DFT results

| Compound | Space group | Functional | Result |
|---|---|---|---|
| TaAl | P4/mmm, no. 123 | optB88-vdW | unit cell volume 33.86 Å³; number of formula units Z 1 |
| Tl2ZrF6 | P-3m1, no. 164 | PET-OMAD-S (machine-learned potential) | volume of the conventional unit cell 155.0 Å³; number of formula units Z 1 |
| KLa2PTe2 | P-3m1, no. 164 | r²SCAN+rVV10 | conventional cell volume 205.4 Å³; number of formula units Z 1 |
| Ba3Al2PuO8 | P-3m1 | r²SCAN+U | cell volume V (Z = 1) 224.8 Å³ |
| LaYZn2As2O2 | P4mm, no. 99 | DFT-r2SCAN | unit cell volume 145.1 Å³; number of atoms in the cell 8; volume per atom 18.14 Å³ |
| Hf2ZrTi2N5 | Imm2, no. 44 | MACE-MPA-0 (machine-learned potential) | unit cell volume 221.4 Å³; number of formula units Z 2 |
| Mg4Rh2CoAu | R-3m, no. 166 | DFT-PBEsol | unit-cell volume (hexagonal axes, 24 atoms) 356.2 Å³ |
| trizinc diantimonide | C2/m, no. 12 | r²SCAN+rVV10 | unit cell volume 494.2 Å³; number of atoms in the cell 20 |